DFT results

At the PET-OMat-S (machine-learned potential) level, IrCr$_3$N (space group Pm$\bar{3}$m, cubic) shows a unit cell volume (5 atoms) of 55.55 Å³. According to rev-vdW-DF2, HSBr (space group P2$_1$, monoclinic) has a unit cell volume (6 atoms) of 124.7 Å³ and a volume per atom of 20.78 Å³.